First-principles data

crystal & symmetry & system & method & remark & formation energy per atom [eV per atom] \\
\hline
YZn2Al2 & I4/mmm & - & PET-OMat-S (machine-learned potential) & - & -0.41 \\
Pb2Sn2SeTe3 & C2/m & - & r2SCAN+rVV10 & doubtful: it includes the strain energy of another functional's geometry & -0.42 \\
Na2Rb2SeTe & P4mm, No. 99 & - & WC & doubtful: it includes the strain energy of another functional's geometry & -1.03 \\
Cs2Pr2Se6Zr & C2/m, No. 12 & - & r2SCAN+rVV10 & - & -1.89 \\
AlNbO7Sc2 & C2/m, No. 12 & C2/m configuration, 0% heteroatomic pairs & AM05 & doubtful: it includes the strain energy of another functional's geometry & -3.01 \\
P2Rb12Se17Th6 & P1, No. 1 & - & r2SCAN+rVV10 & - & -1.69 \\
BaCaSr2Zn & P4/mmm, No. 123 & - & r2SCAN meta-GGA & - & -0.04 \\
BFe3Mn3Si2 & P-62m, No. 189 & - & r2SCAN meta-GGA & - & -0.32 \\
Hf2Mg & I4/mmm, No. 139 & - & r2SCAN meta-GGA & - & 0.01 \\
MoNbTaW & F-43m, No. 216 & - & DFT (PBEsol) & - & -0.12 \\
Lu4Zr3O12 & P-1 & - & r2SCAN+rVV10 & - & -3.88 \\
post-spinel NaO4Ru2 & - & spin-restricted & r2SCAN meta-GGA & - & -1.28 \\